| Formula | Symmetry | Theory | Mean atomic volume [Å³ per atom] |
|---|---|---|---|
| tetragonal BeInAlS4 | I-4 | GGA-PBEsol | 20 |
| monoclinic Mg2Mn3TiS8 | C2/m | r²SCAN | 20 |
| Ag6AuSn | Pmm2 | r²SCAN | 18 |
| monoclinic AgCu2F4 | C2/c | r2SCAN+U | 12 |